Simulation summary

## tetragonal BMn$_{2}$ (I4/mcm)
DFT (PBEsol) results
unit cell volume (12 atoms): 102.9 Å³